## ε-Bi2O3
PBE+D3 results
unit cell volume (20 atoms): 372.5 Å³

## Ba1 Pt2 Zn3 in No. 12
DFT (r2SCAN) results
cell volume (Z = 4): 491.5 Å³

## S in No. 13
r2SCAN+D4 results
volume of the conventional unit cell: 149.6 Å³
number of atoms in the cell: 6

## Hf2 N4 V1 Zr1 in No. 65
MACE-MPA-0 (machine-learned potential) results
conventional cell volume: 178.8 Å³
number of atoms in the cell: 16

## Sr8BiAl11O24Se2 in P-4
hybrid DFT (HSE06) results
cell volume (46 atoms): 831.2 Å³

## Sr1 Te6 Zr1 in No. 38
vdW-DF-C09 results
conventional cell volume (16 atoms): 477.5 Å³
volume per atom: 29.84 Å³

## MnFeCoNi in Pmmm
DFT (PBEsol) results
unit-cell volume: 42.22 Å³
number of atoms in the cell: 4

## As1 S5 Y1 Zr1 in No. 14
r2SCAN+rVV10 results
unit-cell volume: 1366 Å³
number of formula units Z: 8

## C40 TiSi2 in P6222
HSEsol results
volume of the unit cell: 122.7 Å³
number of formula units Z: 3

## Al1 O3 Rh1 in No. 12
r2SCAN+U results
unit cell volume: 211.0 Å³
number of atoms in the cell: 20
volume per atom: 10.55 Å³

## Hg3 I1 O4 P1 in No. 198
DFT (PBE) results
volume of the unit cell: 613.1 Å³
number of formula units Z: 4

## Ba1 La1 Ni10 in No. 47
DFT (r2SCAN) results
volume of the conventional unit cell: 172.9 Å³
number of formula units Z: 1
volume per atom: 14.41 Å³

## MgCdTe2 in P-4m2
DFT (r2SCAN) results
volume of the unit cell (4 atoms): 137.9 Å³

## Bi in No. 51
TPSS results
remark: doubtful: it relaxed to a cell whose proportions differ from the given one's by over 8%
cell volume V: 66.75 Å³
number of atoms in the cell: 2
volume per atom: 33.37 Å³

## O2 Zr1 in No. 137
r2SCAN+rVV10 results
cell volume V (6 atoms): 67.17 Å³

## Ni8GaGe2 in C2/m
DFT (r2SCAN) results
cell volume (Z = 2): 248.8 Å³

## Cl5 Ta1 in No. 12
r2SCAN+rVV10 results
volume of the conventional unit cell: 1878 Å³
number of atoms in the cell: 72
volume per atom: 26.08 Å³

## Na1 Rh1 Se2 in No. 160
hybrid DFT (HSE06) results
unit cell volume (hexagonal axes): 246.8 Å³
number of atoms in the cell: 12

## Al5 Ga1 P3 Sb3 in No. 25
TM results
conventional cell volume: 288.9 Å³
number of atoms in the cell: 12

## Cd8 S2 Se5 Te1 in No. 6
rev-vdW-DF2 results
volume of the unit cell: 371.9 Å³
number of formula units Z: 1

## Mn1 O3 V2 in No. 12
DFT (r2SCAN) results
unit-cell volume (12 atoms): 120.7 Å³

## Co1 Ni4 in No. 12
DFT (PBEsol) results
unit cell volume: 103.7 Å³
number of formula units Z: 2

## Br3 Ca2 Cd1 Sb1 in No. 123
SevenNet-0 (machine-learned potential) results
volume of the conventional unit cell (7 atoms): 229.8 Å³
volume per atom: 32.82 Å³

## Mg1 O2 Zn1 in No. 166
DFT (PBEsol) results
volume of the unit cell (hexagonal axes): 114.5 Å³
number of formula units Z: 3